| Formula | Symmetry | Case | Theory | Sommerfeld coefficient γ [mJ/(mol K²)] | observed |
|---|---|---|---|---|---|
| β-TiBr3 | P6_3/mcm | at 2 GPa | PBEsol+DMFT | 12.240 | - |
| potassium yttrium ruthenium oxide K2YRuO6 | Fm-3m | - | PBEsol+DMFT | 16.72 | - |
| cobalt gallium germanide Co4Ga3Ge | P4/mmm | - | PBEsol+DMFT | 31.800 | - |
| nickel iridium selenide NiIr2Se4 | C2/m | -1.6% uniaxial strain along [001] | PBEsol+DMFT | 18.207 | - |
| CoNiPtCu4 intermetallic | C2/c | - | PBEsol+DMFT | 79.87 | - |
| Cr2CN | C2/m | 2 + 2 superlattice | PBEsol+DMFT | 7.536 | - |
| epsilon-Fe3C | - | -1.5% biaxial strain in the (0001) plane | PBEsol+DMFT | 39.304 | unstrained Fe3C (Pnma): Sommerfeld coefficient 6.24 mJ/(mol K²) |
| YPd2Zn | Pmma | - | PBEsol+DMFT | 4.792 | - |